Simulation summary

r2SCAN+rVV10 gives KGd2CuSe4 (Cmcm) an energy above hull of 0.0 meV/atom, a cohesive energy of 4.80 eV/atom and a density of 5.92 g/cm³.

DFT (r2SCAN) gives TlCoNbS3 (P21/m) an energy above hull of 34 meV/atom, a cohesive energy of 4.53 eV/atom, a density of 6.03 g/cm³ and a formation energy with spin-orbit coupling of -0.823 eV/atom.

DFT (r2SCAN) gives Ra2As6O11 (P1) an energy above hull of 0.0 meV/atom, a cohesive energy of 4.47 eV/atom, a density of 5.36 g/cm³ and a formation energy with spin-orbit coupling of -1.764 eV/atom.

r2SCAN+U gives Ho2CuGe4O12 (P-1) (remark: 4f levels left out) an energy above hull of 21 meV/atom, a density of 5.85 g/cm³ and a net moment without 4f moments of 1 μB per formula unit.

DFT (r2SCAN) predicts that Sr2InTaO6 (I4/m) has an energy above hull of 7 meV/atom, a cohesive energy of 6.07 eV/atom, a density of 7.01 g/cm³ and a formation energy with spin-orbit coupling of -2.968 eV/atom.

DFT (r2SCAN) gives Li2Sc(HPO4)(PO4) (P21) an energy above hull of 0.0 meV/atom, a cohesive energy of 5.44 eV/atom and a density of 2.80 g/cm³.

DFT (r2SCAN) predicts that In2Sn3S7 (P21/m) has an energy above hull of 41 meV/atom, a cohesive energy of 3.50 eV/atom, a density of 4.83 g/cm³ and a formation energy with spin-orbit coupling of -0.558 eV/atom.

r2SCAN+rVV10 predicts that Sn2SeS3 (Cm) has an energy above hull of 7 meV/atom, a cohesive energy of 3.64 eV/atom, a density of 4.77 g/cm³ and a formation energy with spin-orbit coupling of -0.490 eV/atom.

DFT (r2SCAN) predicts that EuAlF5 (Immm) has an energy above hull of 57 meV/atom, a cohesive energy of 5.38 eV/atom and a density of 4.33 g/cm³.

DFT (r2SCAN) predicts that FrZnF4 (I4/mcm) has an energy above hull of 0.0 meV/atom, a density of 5.93 g/cm³ and a formation energy with spin-orbit coupling of -2.331 eV/atom.

r2SCAN+rVV10 gives TlAsI4 (C2/c) an energy above hull of 82 meV/atom, a cohesive energy of 2.17 eV/atom, a density of 4.54 g/cm³ and a formation energy with spin-orbit coupling of -0.264 eV/atom.

r2SCAN+rVV10 gives Tl2PaTe3 (C2/m) an energy above hull of 0.0 meV/atom, a cohesive energy of 3.92 eV/atom and a density of 7.82 g/cm³.